Simulation summary

[DFT (r2SCAN)] Mg2(O2)F5 [Cmmm, orthorhombic]: saturation magnetisation μ_0M_s = 0.12 T
[r²SCAN+U] Na3Sr2UO6 [C2/m, monoclinic]: saturation magnetisation μ_0M_s = 0.064 T
[r²SCAN+U] NiRh2O6 [P-31m, trigonal]: saturation magnetisation μ_0M_s = 0.25 T, spin polarization ratio at the Fermi level = -100 %
[r²SCAN+U] InCrO3 [R-3, rhombohedral]: saturation magnetisation μ_0M_s = 0.62 T
[DFT (r2SCAN)] Cu3GeCl2F6 [C2/m, monoclinic]: saturation magnetisation μ_0M_s = 0.069 T, spin polarization ratio at the Fermi level = -100 %
[DFT (r2SCAN)] Y2Ta4Al3C3 [C2/c, monoclinic]: saturation magnetisation μ_0M_s = 0.045 T, spin polarization ratio at the Fermi level = 0.0 %
[DFT (r2SCAN)] V2FeCo9 [P4/mmm, tetragonal]: saturation magnetisation μ_0M_s = 1.10 T, spin polarization ratio at the Fermi level = -86 %
[DFT (r2SCAN)] CuMn4PaS8 [R3m, rhombohedral]: saturation magnetisation μ_0M_s = 0.33 T, spin polarization ratio at the Fermi level = 100 %